MoFeRhPt (I-4m2); r²SCAN + SOC; Pt orbital moment for magnetization along the c axis 0.013 μB